DFT results

| Formula | Space group | Case | experiment | Method | Remark | Result |
|---|---|---|---|---|---|---|
| La6RhIr | P-31c, no. 163 | - | - | r2SCAN | - | ωp 2.14 eV; rms band velocity at the Fermi level 2.28 ×10⁵ m/s; ρ0λ product 26.4 ×10⁻¹⁶ Ω m²; minimum plasma energy ħω_p 1.78 eV; ωp,max 2.73 eV; electrical resistivity times electron mean free path (ρ·λ) for transport along the best axis 17.3 ×10⁻¹⁶ Ω m² |
| SrZnAsF | P4/nmm, no. 129 | promethium substituting for strontium (PmSr), at the defect's most favorable μ limit | - | r2SCAN with HSE06 band edges | further charges may be stable | formation energy for EF in the middle of the band gap 0.34 eV |
| BiCuSn3Te5 | P3m1, no. 156 | - | - | r2SCANh | - | computed energy gap 0.4 eV |
| CaAlGeF | P4/nmm, no. 129 | - | - | r2SCAN | - | averaged Ca self-IFC 79 N/m; averaged Al self-IFC 128 N/m; averaged Ge self-IFC 122 N/m; averaged F self-IFC 75 N/m |
| Zr3PtCu2Al3 | P-62m, no. 189 | - | - | r2SCAN | - | superconducting Tc (mu* = 0.10) 0.00 K; superconducting Tc (mu* = 0.16) 0.00 K |
| Bi4Cu4S9 | Pnma | - | - | r2SCAN | - | non-SOC r2SCAN band gap 0.94 eV |
| BaAuSb2 | Cmcm, no. 63 | - | - | r2SCAN+rVV10 | - | ωp 4.73 eV; rms band velocity at the Fermi level 8.80 ×10⁵ m/s; ρ0λ product 20.3 ×10⁻¹⁶ Ω m²; minimum plasma energy ħω_p 1.56 eV; ωp,max 6.58 eV; electrical resistivity times electron mean free path (ρ·λ) for transport along the best axis 11.1 ×10⁻¹⁶ Ω m² |
| IrSnAs | P21/c | - | - | r2SCAN | - | interband imaginary permittivity ε″ at 0.5 eV 64; interband imaginary permittivity ε″ at 0.75 eV 43; interband imaginary permittivity ε″ at 1 eV 25; interband imaginary permittivity ε″ at 1.25 eV 18; interband imaginary permittivity ε″ at 1.5 eV 14; interband imaginary permittivity ε″ at 2 eV 9.6 |
| BaTiP2 | R-3m, no. 166 | - | - | HSE06 | - | electronic DOS in a window of about ±0.2 eV centered on the Fermi energy 0.140 states/eV per atom |
| BeZnTe2 | I-42d, no. 122 | - | - | PBE0 | - | computed energy gap 3.4 eV |
| monoclinic zinc diarsenide | - | - | Debye temperature 234 K (monoclinic) | r2SCAN | - | frequency of the highest phonon mode 275 cm-1; average phonon frequency 171 cm-1; TD derived from the average phonon frequency 328 K; max. phononic bandgap width 0 cm-1; zero-point energy 31.8 meV atom⁻¹; gravimetric heat capacity at constant volume (298 K) 0.326 kJ/(kg K) |
| PbSiSe3 | C2/m, no. 12 | - | - | r2SCAN+rVV10 shifted to the HSE06 gap | - | refractive index at 589 nm at 14° to the c axis 2.86; refractive index at 589 nm for light polarized at 18° to a 2.99; RI at 589 nm (along b) 3.11 |